compound & space group & method & remark & result \\
\hline
Ba4PtS3 & P4/mmm & r2SCAN & - & total spin moment 0.00 μB per formula unit \\
orthorhombic Ta$_{3}$Fe$_{3}$Ni$_{3}$Al$_{2}$Ga & Imm2, No. 44 & HSE06 & another spin order may be lower & total spin moment 6.0 μB/formula unit \\